{"formula": "NaGa3N3H", "sg": "R3m, no. 160", "xc": "HSE06", "unit cell volume (hexagonal axes, 72 atoms) [Å³]": 844.6}
{"formula": "Sc8Ge3SbTe4", "sg": "R-3m, no. 166", "xc": "r2SCAN", "unit cell volume (hexagonal axes, 48 atoms) [Å³]": 1149}
{"formula": "KAgF2", "sg": "P-3m1", "xc": "PBEsol", "unit cell volume [Å³]": 65.75, "number of formula units Z": 1, "volume per atom [Å³]": 16.44}
{"formula": "NiMnTeS", "sg": "R3m", "xc": "r2SCAN+rVV10", "unit cell volume (hexagonal axes) [Å³]": 246.8, "number of atoms in the cell": 12}
{"formula": "SrO2", "sg": "Cmcm, no. 63", "xc": "MACE-MPA-0 (machine-learned potential)", "remark": "doubtful: it relaxed to a cell whose proportions differ from the given one's by over 8%", "unit cell volume [Å³]": 209.7, "number of formula units Z": 4}
{"formula": "MgZr4C3N2", "sg": "P3m1, no. 156", "xc": "r2SCAN", "unit cell volume (10 atoms) [Å³]": 129.9}
{"formula": "Pb3Zn2S2Te3", "sg": "Imm2", "xc": "PBEsol", "unit cell volume (Z = 2) [Å³]": 659.7}
{"formula": "Au5Sn", "sg": "P-1, no. 2", "xc": "r2SCAN", "unit cell volume (Z = 1) [Å³]": 110.9}
{"formula": "beta-Sn3N4", "sg": "P63/m, no. 176", "xc": "LDA", "unit cell volume [Å³]": 222.2, "number of formula units Z": 2}
{"formula": "Ba4PbZr5O15", "sg": "P4/mmm", "xc": "r2SCAN", "unit cell volume (Z = 1) [Å³]": 369.8}
{"formula": "LaAs2", "sg": "P-1", "xc": "r2SCAN", "unit cell volume (6 atoms) [Å³]": 153.1}
{"formula": "triclinic K2Mo4O13", "xc": "r2SCAN", "unit cell volume (38 atoms) [Å³]": 568.9, "volume per atom [Å³]": 14.97}
{"formula": "Zn3O2S", "sg": "Imm2", "xc": "PBE", "unit cell volume [Å³]": 174.5, "number of formula units Z": 2}
{"formula": "Pt2NiSn", "sg": "P4/mmm, no. 123", "xc": "PET-OMat-S (machine-learned potential)", "unit cell volume [Å³]": 62.25, "number of atoms in the cell": 4, "volume per atom [Å³]": 15.56}
{"formula": "Cu2MnSn3S8", "sg": "R-3m, no. 166", "xc": "r2SCAN", "unit cell volume (hexagonal axes, Z = 3) [Å³]": 852.2}
{"formula": "BaCd2Sb2", "sg": "P-3m1, no. 164", "xc": "r2SCAN", "unit cell volume (5 atoms) [Å³]": 163.9, "volume per atom [Å³]": 32.77}
{"formula": "MgZnGaAl2", "sg": "I4mm, no. 107", "xc": "PET-OMAD-S (machine-learned potential)", "unit cell volume [Å³]": 179.9, "number of atoms in the cell": 10, "volume per atom [Å³]": 17.99}
{"formula": "Pt2Pd2Cd", "sg": "Immm, no. 71", "xc": "PET-OMat-S (machine-learned potential)", "unit cell volume (Z = 2) [Å³]": 162.3}
{"formula": "ZnAlPO", "sg": "Pca21, no. 29", "xc": "SevenNet-l3i5 (machine-learned potential)", "unit cell volume [Å³]": 251.2, "number of atoms in the cell": 16}
{"formula": "PdPuCl6", "sg": "C2/m, no. 12", "xc": "r2SCAN+rVV10", "unit cell volume [Å³]": 426.4, "number of atoms in the cell": 16, "volume per atom [Å³]": 26.65}
{"formula": "Se", "sg": "P3121, no. 152", "xc": "PET-MAD-S 1.6+D3(BJ) (machine-learned potential)", "remark": "doubtful: it relaxed to a cell whose proportions differ from the given one's by over 8%", "unit cell volume [Å³]": 82.77, "number of atoms in the cell": 3}
{"formula": "Ir3Ga", "sg": "I4/mcm, no. 140", "xc": "PBEsol", "unit cell volume [Å³]": 225.6, "number of atoms in the cell": 16, "volume per atom [Å³]": 14.10}
{"formula": "In4PAs2Sb", "sg": "Amm2, no. 38", "xc": "r2SCAN", "unit cell volume [Å³]": 471.3, "number of atoms in the cell": 16}
{"formula": "AuSc2GeTe5", "sg": "P2/m, no. 10", "xc": "r2SCAN+rVV10", "unit cell volume (18 atoms) [Å³]": 551.2}